First-principles data

C vacancy (V_C) diffusion in tetragonal ZrTa3C4 (space group I4/mmm) (path: the easiest) was studied in r2SCAN on a learned potential's paths, where its E_mig equals 3.09 eV.
Within HSE, the (100) orthorhombic Cd2OSe surface (space group Cmc21) (5.6 Å thick) is found to have a calculated direct band gap of 1.751 eV.
monoclinic NiPdAu2O4 (space group C2/m) was studied in r2SCAN+U, where its 3d-projected electron count per Ni site in the occupied bands equals 8.2, its centroid of the occupied Ni 3d PDOS (EF = 0) equals -3.57 eV, its 4d-projected electron count per Pd site in the occupied bands equals 8.0, its centroid of the occupied Pd 4d PDOS (EF = 0) equals -4.65 eV, its 5d-projected electron count per Au site in the occupied bands equals 9.4 and its centroid of the occupied Au 5d PDOS (EF = 0) equals -3.62 eV.
Within r2SCAN+rVV10, the (001) monoclinic LiBa2GaS4 surface (space group P21/m) (top layer Ba, then S) is found to have an outward shift δz of outer Ba atoms with respect to mid-slab of -0.23 Å.
Within r²SCAN, tetragonal FeCuZn (space group I4mm) is found to have a 3d-projected electron count per Fe site in the occupied bands of 6.8, a centroid of the occupied Fe 3d PDOS (EF = 0) of -2.83 eV, a 3d-projected electron count per Cu site in the occupied bands of 9.8, a centroid of the occupied Cu 3d PDOS (EF = 0) of -3.33 eV, a 3d-projected electron count per Zn site in the occupied bands of 10 and a centroid of the occupied Zn 3d PDOS (EF = 0) of -7.75 eV.
Within GGA-PBEsol, MnFe3Ni3 (space group R3m) (remark: doubtful) is found to have a net magnetic moment μ of 0.8 μB/atom.
Within r²SCAN, monoclinic NiCr2Se4 (space group C2/m) is found to have a Cr–Se nearest-neighbor distance of 2.49 Å and a Ni–Se nearest-neighbor distance of 2.50 Å.
Within r2SCAN+rVV10, CsPrBr4 (space group P4/nbm) is found to have a volumetric mass density of 4.67 g/cm3 and an E_hull (compound itself excluded from the hull) of 98 meV/atom.
tetragonal AgHg2GaTe4 (space group I-42m) (start: HSE06) was studied in G0W0 from HSE06, where its minimum direct G0W0 band gap (HSE06 starting point) equals 0.76 eV and its smallest vertical gap relative to the band gap Eg, both from HSE06-based G₀W₀ equals 0.00 eV.
Within r2SCAN, against HSE06's band edges, a Cu_i center in triclinic Ag3Cu3P2S8 (space group P1) is found to have a donor level below the CBM of 0.66 eV, an acceptor ionization energy ΔEA from the valence band edge of 1.68 eV and a deepest defect level measured from the nearest band edge of 0.66 eV.
cubic Cd4Te3S (space group P-43m) was studied in GGA-PBEsol, where its max. Γ phonon freq. (computed cell) equals 238.2 cm-1 and its alloy formation enthalpy from the F-43m parent compounds CdTe and CdS equals 26.19 meV/atom.
BaNiZn3 (space group Cmcm) was studied in r²SCAN, where its volume-specific absorption cross-section σ_abs/V of a small sphere in H₂O (400–700 nm) equals 18 μm²/μm³ and its volume-specific absorption cross-section σ_abs/V of a small sphere in H₂O (700–1350 nm) equals 5.0 μm²/μm³.
hexagonal RbSnIO6 (space group P6322) was studied in r²SCAN, where its highest LO frequency of the IR-active modes equals 709 cm-1.
trigonal TaNbSi3C5 (space group P3m1) (pressure: 3 GPa) was studied in PBEsol+DMFT, where its largest paramagnetic-state d-shell local moment at long times equals 0.093 μ_B, its largest instantaneous d-shell moment m_inst equals 1.626 μ_B and its m*/m_band equals 1.025.
Within r²SCAN, η-AuSn4 (space group Ccce) is found to have a softest optical mode frequency at q = 0 (negative if unstable) of 32.15 cm-1.
orthorhombic Ba2Mg2SiGe (space group Pmc21) was studied in r²SCAN, where its calculated direct band gap equals 0.287 eV.
triclinic PbTe7S8O32 (space group P1) was studied in HSE, where its calculated VBM–CBM gap equals 2.1 eV.
triclinic Sr6YMn(BO3)6 (space group P-1) was studied in r2SCAN+U, where its energy above the convex hull equals 0.0 meV/atom and its volumetric mass density equals 4.30 g/cm3.
Within r²SCAN, tetragonal Zr2PtCo3Si4 (space group P-4m2) is found to have a density of states N(E) averaged over approximately EF ± 0.4 eV of 0.455 states/eV per atom.
tetragonal AuAl5Te8 (space group P-42m) was studied in r2SCAN and r2SCAN+rVV10, where its largest component of the Pockels tensor equals 3.73 pm/V, its max. electro-optic FOM (n³r) equals 84.1 pm/V and its maximum n³r/ε with ε along the applied field equals 7.94 pm/V.
rhombohedral beta-copper(I) thiocyanate was studied in r²SCAN, where its optical permittivity ε_opt equals 4.60, its phonon contribution to the static permittivity equals 0.75, its index of refraction equals 2.14, its birefringence equals 0.556, its sub-bandgap reflectance equals 0.132 and its electronic part of the polarisability (αel) equals 8.83 Å³ per formula unit.
monoclinic KSbB2O6 (space group Cc) (300 K) was studied in r²SCAN, where its third- to second-order force ratio F3/F2 in percent at classical thermal displacements equals 13.
tetragonal YPt4Zn8 (space group I4/mmm) was studied in r²SCAN, where its Y 4d PDOS at EF (states/eV/Y atom) equals 1.20, its Pt 5d PDOS at EF (states/eV/Pt atom) equals 0.21 and its Zn 3d PDOS at EF (states/eV/Zn atom) equals 0.011.
Within PBE0-1/3, rhombohedral La2Te2S (space group R-3m) is found to have a calculated VBM–CBM gap of 2.8 eV.